Computed values

r²SCAN gives Ca2MgCu (Cmcm) a DOS at E_F of 0.72 per eV per atom.

r2SCAN+rVV10 gives TiV2Se4S2 (P3m1) a DOS at E_F of 0.14 per eV per atom.

r²SCAN gives MgMn3C (P4mm) a DOS at E_F of 0.34 per eV per atom.

r2SCAN+rVV10 gives Y3ScC2 (C2/m) a DOS at E_F of 0.41 per eV per atom.

r2SCAN+rVV10 gives NiSbTe3 (C2/m) a DOS at E_F of 0.51 per eV per atom.

r²SCAN gives Y3Ni2Zn9 (Immm) a DOS at E_F of 0.59 per eV per atom.

r²SCAN predicts that Pd6PtAu2 (C2/m) has a DOS at E_F of 1.11 per eV per atom.

r²SCAN predicts that Zr6Co7Al16 (Fm-3m) has a DOS at E_F of 0.46 per eV per atom.

r²SCAN predicts that Sc4Rh3Pd (R-3m) has a DOS at E_F of 0.56 per eV per atom.

r²SCAN gives Mg5Au3 (P6_3/mcm) a DOS at E_F of 0.36 per eV per atom.

r²SCAN gives Sc3Ru5Si2 (P4/mbm) a DOS at E_F of 0.72 per eV per atom.

r²SCAN gives MgTi2In2 (P4/mbm) a DOS at E_F of 0.57 per eV per atom.